Calculated properties

Bi3InMo2O12 (C2/c, No. 15) | DFT (r2SCAN) (remark: without LO-TO splitting) | maximum zone-center phonon frequency (no LO-TO splitting) 907 cm⁻¹
Ta4GeSi7 (Pmm2) | SevenNet-l3i5 (machine-learned potential) (remark: without LO-TO splitting) | maximum zone-center phonon frequency (no LO-TO splitting) 435 cm⁻¹
Fr2NaLiTe2 (P-4m2, No. 115) | PET-MAD-S 1.6 (machine-learned potential) (remark: without LO-TO splitting) | maximum zone-center phonon frequency (no LO-TO splitting) 245 cm⁻¹
brown phase BaNd2CuO5 | DFT (r2SCAN) (remark: without LO-TO splitting) | maximum zone-center phonon frequency (no LO-TO splitting) 650 cm⁻¹
In2AlBSb4 (Amm2, No. 38) | DFT (r2SCAN) (remark: without LO-TO splitting) | maximum zone-center phonon frequency (no LO-TO splitting) 466 cm⁻¹
titanium monosilicide (P63/mmc, No. 194) | DFT (r2SCAN) (remark: without LO-TO splitting) | maximum zone-center phonon frequency (no LO-TO splitting) 439 cm⁻¹
Pb4Sn2SeTe5 (P3m1, No. 156) | MACE-MPA-0 (machine-learned potential) (remark: without LO-TO splitting) | maximum zone-center phonon frequency (no LO-TO splitting) 143 cm⁻¹
MgCd3Zn3S7 (R3m, No. 160) | DFT (r2SCAN) (remark: without LO-TO splitting) | maximum zone-center phonon frequency (no LO-TO splitting) 397 cm⁻¹
VIr4Fe3 (I4/mmm, No. 139) | PET-OMat-S (machine-learned potential) (remark: not the ground state; doubtful: it relaxed to a cell whose proportions differ from the given one's by over 8%; without LO-TO splitting) | maximum zone-center phonon frequency (no LO-TO splitting) 284 cm⁻¹
CdCl2-type nickel iodide | r²SCAN+U+rVV10 (remark: without LO-TO splitting) | maximum zone-center phonon frequency (no LO-TO splitting) 183 cm⁻¹
Cd4Zn2SeS3Te2 (C2), -1.5% biaxial strain in the (001) plane | hybrid DFT (HSE06) (remark: without LO-TO splitting) | maximum zone-center phonon frequency (no LO-TO splitting) 288 cm⁻¹
NaTlAu2Te2 (P-3m1, No. 164) | DFT (PBEsol) (remark: without LO-TO splitting) | maximum zone-center phonon frequency (no LO-TO splitting) 139 cm⁻¹
TiAlCo4 (F-43m, No. 216) | MACE-MPA-0 (machine-learned potential) (remark: without LO-TO splitting) | maximum zone-center phonon frequency (no LO-TO splitting) 378 cm⁻¹
Y2FeZnC (P4/mmm) | HSE12s (remark: without LO-TO splitting) | maximum zone-center phonon frequency (no LO-TO splitting) 698 cm⁻¹
TiZrTaSe6 (P3m1, No. 156), (0001) biaxial strain, ε = +0.75% | r²SCAN+rVV10 (remark: without LO-TO splitting) | maximum zone-center phonon frequency (no LO-TO splitting) 298 cm⁻¹
In3P2As (P-3m1, No. 164) | GFN1-xTB (tight binding) (remark: without LO-TO splitting) | maximum zone-center phonon frequency (no LO-TO splitting) 288 cm⁻¹